DFT results

Q: What does r²SCAN give for a dilute Sn solute in Ta3B2 [P4/mbm]?
A: The Sn solution enthalpy is 2.53 eV, the enthalpy of solution of Sn at saturation is 2.53 eV and the lattice volume change per dissolved tin atom is 2.3 Å³.